Compound  Symmetry  Method  Result
URh3B  Pm-3m  r²SCAN  unit-cell volume 74.40 Å³; number of formula units Z 1
In2CF2  P-3m1  r²SCAN  unit-cell volume (Z = 1) 65.52 Å³
CsCuTe  P6_3/mmc  PET-OMat-S+D3(BJ) (machine-learned potential)  unit-cell volume (Z = 2) 195.1 Å³; volume per atom 32.52 Å³
B2 NiHf  Pm-3m  r²SCAN  unit-cell volume (2 atoms) 31.58 Å³
MoRu2Ni  Imm2  r²SCAN  unit-cell volume (Z = 2) 106.4 Å³
Ta4W4Mo3  C2/m  GGA-PBEsol  unit-cell volume (22 atoms) 355.7 Å³
Rb2HfBr6  I4/m  PET-OMat-S (machine-learned potential)  unit-cell volume (18 atoms) 670.8 Å³
Ag5TiS4  P-1  r2SCAN+rVV10  unit-cell volume 750.0 Å³; number of atoms in the cell 40
Cs2TlCl5  I4mm  PET-OMAD-S (machine-learned potential)  unit-cell volume (Z = 2) 569.1 Å³
CrRh3  Pm-3m  r²SCAN  unit-cell volume (Z = 1) 54.20 Å³
InB4NAs4  R3m  LDA  unit-cell volume (hexagonal axes) 412.1 Å³; number of atoms in the cell 30
Na3InV2O8  Pnnm  r²SCAN  unit-cell volume 366.2 Å³; number of formula units Z 2
Ba4AsO  Cm  r2SCAN+rVV10  unit-cell volume (12 atoms) 535.4 Å³
LaTeF  P6_3/mmc  GGA-PBEsol  unit-cell volume (Z = 2) 140.2 Å³; volume per atom 23.36 Å³
CaF2  P42/mnm  PET-MAD-S 1.6+D3(BJ) (machine-learned potential)  unit-cell volume 94.62 Å³; number of atoms in the cell 6; volume per atom 15.77 Å³
beta-boron oxide  Cmc2_1  GGA-PBEsol  unit-cell volume (Z = 4) 149.3 Å³